[LDA] Hf3NbN4 (R-3m, no. 166), Bi substitutional on Nb (Bi_Nb), 1/4 substitution (remark: doubtful: it includes the strain energy of another functional's geometry): substitution energy E_sub = 6.6 eV
[HSE06] MgCdZn2Te4 (Amm2, no. 38), In substitutional on Zn (In_Zn), 1/8 substitution (remark: doubtful: it includes the strain energy of another functional's geometry): substitution energy E_sub = 1.3 eV
[MACE-MPA-0 (machine-learned potential)] V5Mn6Ga (C2/m, no. 12), Cr substitutional on vanadium (Cr_V) (site 2 of 3), 1/10 substitution: substitution energy E_sub = 0.7 eV
[rev-vdW-DF2] 4Ha-NbSe2, Cl substitutional on Se (Cl_Se) (site 1 of 4), 1/24 substitution: substitution energy E_sub = -1.0 eV
[AM05] Ag2HgSiSSe3 (Cm, no. 8), As substitutional on S (As_S), 1/4 substitution (remark: doubtful: it includes the strain energy of another functional's geometry): substitution energy E_sub = 1.2 eV
[PBEsol] Ag2CdSiSe4 (I-42m, no. 121), Sb substitutional on Cd (Sb_Cd), 1/4 substitution (remark: doubtful: it includes the strain energy of another functional's geometry): substitution energy E_sub = 1.9 eV
[rVV10] 1T-TiTe2 (P-3m1, no. 164), Bi substitutional on Ti (Bi_Ti), 1/9 substitution: substitution energy E_sub = 2.4 eV
[GAM] Cu2AlBSe4 (I-4, no. 82), Ge substitutional on B (Ge_B), 1/4 substitution: substitution energy E_sub = 0.0 eV
[TM] Hf2PdNi3Al2 (P-4m2, no. 115), Mn substitutional on Ni (Mn_Ni) (site 2 of 3), 1/12 substitution: substitution energy E_sub = 0.6 eV
[r2SCAN] Ba2Ag3Al4Sn (C222, no. 21), In substitutional on Al (In_Al) (site 3 of 3), 1/12 substitution: substitution energy E_sub = -0.4 eV
[HSE06] CsCu3S2 (P-3m1, no. 164), Cl substitutional on S (Cl_S), 1/12 substitution: substitution energy E_sub = 1.6 eV